Calculated properties

[MACE-MPA-0 (machine-learned potential)] BiY2FeO6 (R3, #146) (remark: not the ground state): unit cell volume (hexagonal axes, 30 atoms) = 430.8 Å³